At the HSE06 + spin-orbit coupling level, the InP/In0.75Al0.125Ga0.125As heterojunction (substrate: InP(001)) shows a conduction-band offset (In0.75Al0.125Ga0.125As minus InP) of -0.296 eV, a valence-band offset (InP minus In0.75Al0.125Ga0.125As) of -0.444 eV, a calculated Eg(InP) of 1.384 eV and a calculated Eg(In0.75Al0.125Ga0.125As) of 0.644 eV. According to HSE06 + spin-orbit coupling, the In0.3125Ga0.6875P/Al0.1875Ga0.8125As heterojunction (substrate: GaAs(001)) has a conduction-band offset (Al0.1875Ga0.8125As minus In0.3125Ga0.6875P) of -0.132 eV, a valence-band offset (In0.3125Ga0.6875P minus Al0.1875Ga0.8125As) of -0.294 eV, a calculated Eg(In0.3125Ga0.6875P) of 1.960 eV and a calculated Eg(Al0.1875Ga0.8125As) of 1.534 eV. At the a dielectric-dependent hybrid + spin-orbit coupling level, the CaHf0.25Ti0.75O3/CaZr0.75Sn0.25O3 heterojunction (substrate: SrTiO3(001)) (remark: this method failed a lab check: barrier for electrons) shows a conduction-band offset (CaZr0.75Sn0.25O3 minus CaHf0.25Ti0.75O3) of 2.093 eV. At the HSE06 + spin-orbit coupling level, the GaAs/In0.3125Ga0.6875P heterojunction (substrate: GaAs(001)) shows a conduction-band offset (In0.3125Ga0.6875P minus GaAs) of 0.265 eV, a valence-band offset (GaAs minus In0.3125Ga0.6875P) of 0.391 eV, a calculated Eg(GaAs) of 1.304 eV and a calculated Eg(In0.3125Ga0.6875P) of 1.960 eV. According to HSE06 + spin-orbit coupling, the InAs0.4375P0.5625/InP0.8125Sb0.1875 heterojunction (substrate: GaSb(001)) has a conduction-band offset (InP0.8125Sb0.1875 minus InAs0.4375P0.5625) of 0.132 eV, a valence-band offset (InAs0.4375P0.5625 minus InP0.8125Sb0.1875) of -0.119 eV, a calculated Eg(InAs0.4375P0.5625) of 0.645 eV and a calculated Eg(InP0.8125Sb0.1875) of 0.658 eV. At the HSE06 + spin-orbit coupling level, the ZnS0.125Se0.875/ZnSe heterojunction (substrate: GaAs(001)) shows a conduction-band offset (ZnSe minus ZnS0.125Se0.875) of -0.007 eV, a valence-band offset (ZnS0.125Se0.875 minus ZnSe) of -0.036 eV, a calculated Eg(ZnS0.125Se0.875) of 2.362 eV and a calculated Eg(ZnSe) of 2.318 eV. According to HSE06 + spin-orbit coupling, the In0.875Al0.125As0.1875P0.8125/In0.125Al0.125Ga0.75As heterojunction (substrate: InP(001)) has a conduction-band offset (In0.125Al0.125Ga0.75As minus In0.875Al0.125As0.1875P0.8125) of -0.149 eV, a valence-band offset (In0.875Al0.125As0.1875P0.8125 minus In0.125Al0.125Ga0.75As) of -0.455 eV, a calculated Eg(In0.875Al0.125As0.1875P0.8125) of 1.407 eV and a calculated Eg(In0.125Al0.125Ga0.75As) of 0.803 eV. At the HSE06 + spin-orbit coupling level, the GaAs/GaAs0.75Sb0.25 heterojunction (substrate: AlAs0.9375P0.0625(001)) shows a conduction-band offset (GaAs0.75Sb0.25 minus GaAs) of 0.021 eV, a valence-band offset (GaAs minus GaAs0.75Sb0.25) of -0.381 eV, a calculated Eg(GaAs) of 1.300 eV and a calculated Eg(GaAs0.75Sb0.25) of 0.940 eV. At the a dielectric-dependent hybrid + spin-orbit coupling level, La0.5Y0.5Ga0.5In0.5O3/YScO3 on YScO3(001) (remark: this method failed a lab check: barrier for electrons) shows a conduction-band offset (YScO3 minus La0.5Y0.5Ga0.5In0.5O3) of 1.314 eV. At the HSE06 + spin-orbit coupling level, In0.9375Ga0.0625As0.9375P0.0625/In0.9375Al0.0625As0.4375P0.5625 on AlAs0.375Sb0.625(001) shows a conduction-band offset (In0.9375Al0.0625As0.4375P0.5625 minus In0.9375Ga0.0625As0.9375P0.0625) of 0.312 eV, a valence-band offset (In0.9375Ga0.0625As0.9375P0.0625 minus In0.9375Al0.0625As0.4375P0.5625) of 0.265 eV, a calculated Eg(In0.9375Ga0.0625As0.9375P0.0625) of 0.398 eV and a calculated Eg(In0.9375Al0.0625As0.4375P0.5625) of 0.975 eV. At the HSE06 + spin-orbit coupling level, the In0.75Ga0.25As0.0625P0.9375/In0.625Ga0.375As heterojunction (substrate: InP(001)) shows a conduction-band offset (In0.625Ga0.375As minus In0.75Ga0.25As0.0625P0.9375) of -0.397 eV, a valence-band offset (In0.75Ga0.25As0.0625P0.9375 minus In0.625Ga0.375As) of -0.357 eV, a calculated Eg(In0.75Ga0.25As0.0625P0.9375) of 1.29 eV and a calculated Eg(In0.625Ga0.375As) of 0.536 eV. According to HSE06 + spin-orbit coupling, InAs0.0625P0.9375/GaP0.375Sb0.625 on InP(001) has a conduction-band offset (GaP0.375Sb0.625 minus InAs0.0625P0.9375) of 0.434 eV, a valence-band offset (InAs0.0625P0.9375 minus GaP0.375Sb0.625) of -0.764 eV, a calculated Eg(InAs0.0625P0.9375) of 1.309 eV and a calculated Eg(GaP0.375Sb0.625) of 0.979 eV.